[r2SCAN] Ag1 Ba1 In2 Mg4 (#166): Im ε_inter at ħω = 0.5 eV = 39, Im ε_inter at ħω = 0.75 eV = 33, Im ε_inter at ħω = 1 eV = 35, Im ε_inter at ħω = 1.25 eV = 35, Im ε_inter at ħω = 1.5 eV = 39, Im ε_inter at ħω = 2 eV = 36
[r2SCAN] Al7 Cu2 Sr3 (#166): Im ε_inter at ħω = 0.5 eV = 82, Im ε_inter at ħω = 0.75 eV = 45, Im ε_inter at ħω = 1 eV = 34, Im ε_inter at ħω = 1.25 eV = 29, Im ε_inter at ħω = 1.5 eV = 26, Im ε_inter at ħω = 2 eV = 21
[r2SCAN] Pd9 Ti2 Zn1 (#123): Im ε_inter at ħω = 0.5 eV = 28, Im ε_inter at ħω = 0.75 eV = 28, Im ε_inter at ħω = 1 eV = 24, Im ε_inter at ħω = 1.25 eV = 36, Im ε_inter at ħω = 1.5 eV = 45, Im ε_inter at ħω = 2 eV = 43
[r²SCAN+rVV10] TaS2 (tantalum disulfide) (#194): Im ε_inter at ħω = 0.5 eV = 0.01, Im ε_inter at ħω = 0.75 eV = 0.06, Im ε_inter at ħω = 1 eV = 1.2, Im ε_inter at ħω = 1.25 eV = 2.2, Im ε_inter at ħω = 1.5 eV = 2.1, Im ε_inter at ħω = 2 eV = 2.4
[r2SCAN] Ba2Ga2Ge2P (C2/m): Im ε_inter at ħω = 3 eV = 15, Im ε_inter at ħω = 5 eV = 7.8
[r2SCAN] B1 Co2 Sc1 Si1 (#107): Im ε_inter at ħω = 3 eV = 12, Im ε_inter at ħω = 5 eV = 7.2
[r2SCAN] Al1 Sc1 Y2 (#123): Im ε_inter at ħω = 0.5 eV = 50, Im ε_inter at ħω = 0.75 eV = 29, Im ε_inter at ħω = 1 eV = 36, Im ε_inter at ħω = 1.25 eV = 38, Im ε_inter at ħω = 1.5 eV = 34, Im ε_inter at ħω = 2 eV = 15
[r2SCAN] Ti3NbAl2C2 (P3m1): Im ε_inter at ħω = 3 eV = 16, Im ε_inter at ħω = 5 eV = 13
[r2SCAN] Ge2 Pt2 Rh1 Y1 (#164): Im ε_inter at ħω = 3 eV = 9.1, Im ε_inter at ħω = 5 eV = 8.9
[r2SCAN] Mo1 Ni5 (#189): Im ε_inter at ħω = 3 eV = 20, Im ε_inter at ħω = 5 eV = 6.7
[r2SCAN] Cu1 Ta5 W4 (#123): Im ε_inter at ħω = 3 eV = 17, Im ε_inter at ħω = 5 eV = 18
[r2SCAN] Ga1 In4 Sr2 Zn3 (#115): Im ε_inter at ħω = 0.5 eV = 52, Im ε_inter at ħω = 0.75 eV = 24, Im ε_inter at ħω = 1 eV = 13, Im ε_inter at ħω = 1.25 eV = 12, Im ε_inter at ħω = 1.5 eV = 23, Im ε_inter at ħω = 2 eV = 20